{"formula": "monoclinic PtInS4", "sg": "P2/m", "xc": "r2SCAN+rVV10", "crystal density [g/cm3]": 5.95, "E_hull (compound itself excluded from the hull) [meV/atom]": 146, "cohesive energy (E_coh) [eV per atom]": 3.91}
{"formula": "trigonal In2Ti4N5", "sg": "P-3m1", "xc": "r²SCAN", "crystal density [g/cm3]": 5.96, "cohesive energy (E_coh) [eV per atom]": 5.70, "total DOS at the Fermi energy [per eV per atom]": 0.279}
{"formula": "orthorhombic Al5NAs4", "sg": "Imm2", "xc": "r²SCAN", "crystal density [g/cm3]": 3.771, "mean nearest-neighbour distance [Å]": 2.238, "unit-cell parameter a [Å]": 3.826, "cell parameter along the b axis [Å]": 19.39, "lattice parameter c [Å]": 5.325, "average first-shell bond length around the Al site [Å]": 2.290}
{"formula": "monoclinic Ni3Se4O10Cl2", "sg": "C2/m", "xc": "r2SCAN+U", "crystal density [g/cm3]": 4.32, "E_hull (compound itself excluded from the hull) [meV/atom]": -3}